- SrScPt$_{2}$Cu (I-4m2): r2SCAN width of hyperbolic range 0.00 eV, mean interband ε2 from 800 to 2500 nm 27
- Nb$_{6}$CuP$_{2}$ (P-62m): PET-MAD-S 1.6 (machine-learned potential) elastic constant C44 97.12 GPa, Poisson's ratio (Hill average) 0.307, longitudinal speed of sound in a polycrystal 6.192 km/s, transverse speed of sound in a polycrystal 3.265 km/s, elastic Debye temperature 431.2 K
- MoCo$_{3}$ (I4/mmm), neutral antisite cobalt on the molybdenum sublattice (Co$_{\mathrm{Mo}}$), calculated in a cell of 32 atoms: r2SCAN density of states within about 0.4 eV of the Fermi level 0.899 states/eV per atom, spin polarisation near the Fermi level -36.22 %, net spin moment of the cell 27.11 μB, largest spin moment on one atom 2.057 μB
- BiAlO$_{3}$ (R-3), in the BiGaO$_{3}$ lattice: rVV10 (remark: doubtful: it relaxed to a cell whose proportions differ from the given one's by over 8%) lowest optical phonon at the zone centre (negative if imaginary) 104.2 cm⁻¹
- Yb$_{5}$Si$_{3}$ (P6$_{3}$/mcm): r2SCAN states at the Fermi level 2.70 per eV per atom
- TaNb$_{2}$Mo$_{3}$ (P4/mmm): r2SCAN highest phonon energy 32 meV
- 78.7HfO$_{2}$-12.4Al$_{2}$O$_{3}$-9ZrO$_{2}$ glass (mol%): r2SCAN+rVV10 (remark: a learned potential made the glass) harmonic heat capacity (100 K) 0.124 J/(g K), harmonic heat capacity (150 K) 0.190 J/(g K), harmonic heat capacity (200 K) 0.243 J/(g K), harmonic heat capacity (250 K) 0.284 J/(g K), harmonic heat capacity (300 K) 0.315 J/(g K), harmonic heat capacity (400 K) 0.355 J/(g K)
- Hf$_{4}$ZnSnO$_{2}$ (P-6m2): SevenNet-l3i5 (machine-learned potential) lowest optical phonon at the zone centre (negative if imaginary) 33.86 cm⁻¹